First-principles data

CsBaBi (space group #62) was studied in r²SCAN+rVV10, where its magnetic moment per formula unit equals 0.00 μB.
Within r²SCAN+rVV10, Hg$_2$Sb$_2$O$_7$ pyrochlore is found to have a magnetic moment of 0.00 μB per formula unit.
Within r²SCAN, Sr$_2$YSc$_2$O$_6$ (space group #139) is found to have a magnetic moment per formula unit of 0.00 μB.
Within r²SCAN+U, VP2O7 (space group P21) (remark: the magnetic order is undecided) is found to have a total magnetic moment per formula unit of 1.0 μB.
Within r²SCANh, AgTaS$_3$ (space group #63) is found to have a total spin moment per formula unit of 0.00 μB.
Within r²SCAN+rVV10, cubic Sc$_2$O$_3$ is found to have a magnetic moment of 0.00 μB per formula unit.
Within r²SCANh, cubic BAs (space group F-43m) is found to have a total magnetic moment of 0.00 μB/formula unit.
Within r²SCAN, RbCaAs (space group #129) is found to have a total spin moment per formula unit of 0.00 μB.
Within r²SCAN, Gd2Ge2O7 (space group Fd-3m) is found to have a magnetic moment of 0.00 μB per formula unit.
CrTaN$_2$ (space group #8) was studied in DFT-LDA (remark: not the ground state), where its total magnetic moment per formula unit equals 1.52 μB.
Within r²SCAN+rVV10, K2Na4Zn2O5 (space group P42/mnm) is found to have a total magnetic moment of 0.00 μB/formula unit.
Within r²SCAN, Mg$_2$Ti$_2$NbN$_5$ (space group #186) is found to have a total spin moment of 0.00 μB per formula unit.
Within r²SCAN+rVV10, Y2H3Se (space group P4/nmm) is found to have a total magnetization of 0.00 μB per formula unit.
Within HSE, Sr2TaAs3O12 (space group P-31m) is found to have a magnetic moment of 0.00 μB per formula unit.
Zr5NbC6 (space group C2/m) was studied in r²SCAN, where its net moment per formula unit equals 0.00 μB.
Within r²SCAN, CoInSn$_2$ (space group #164) (remark: the magnetic order is undecided) is found to have a magnetic moment per formula unit of 0.00 μB.
Within r²SCAN, Co$_3$PtPd$_2$ (space group #12) (remark: another spin order may be lower) is found to have a net moment per formula unit of 6.98 μB.
Within r²SCAN+rVV10, CrPdNi$_4$ (space group #216) (remark: not the ground state) is found to have a total magnetization of 6.30 μB per formula unit.
Within r²SCAN+U, Rb2Cu3PuF12 (space group P-1) is found to have a total magnetic moment of 3.00 μB per formula unit.
Cs$_2$AgAlCl$_6$ (space group #225) was studied in r²SCAN, where its net moment per formula unit equals 0.00 μB.
SrHCl (space group #129) was studied in r²SCAN+D3, where its net magnetic moment equals 0.00 μB per formula unit.
CsF (space group #216) was studied in r²SCAN, where its total spin moment per formula unit equals 0.00 μB.
Cs3MoO5 (space group Ibam) was studied in r²SCAN+U (remark: the magnetic order is undecided), where its magnetic moment equals 1.00 μB/formula unit.
Within r²SCAN, Sr$_3$LaP$_3$ (space group #5) is found to have a total magnetic moment of 0.00 μB per formula unit.